{"compound": "ScRuGa2", "space_group": "P21/m, No. 11", "method": "DFT-r2SCAN", "occupation n_4p per Ga atom": 2.3, "occupied Ga 4p band centre relative to EF [eV]": -3.28}
{"compound": "La3Ir2Pt2Si4", "space_group": "Immm, No. 71", "method": "DFT-r2SCAN", "occupation n_5d per La atom": 2.1, "occupied La 5d band centre relative to EF [eV]": -2.92, "occupation n_4f per La atom": 0.2, "occupied La 4f band centre relative to EF [eV]": -2.17, "occupation n_5d per Ir atom": 8.0, "occupied Ir 5d band centre relative to EF [eV]": -3.59}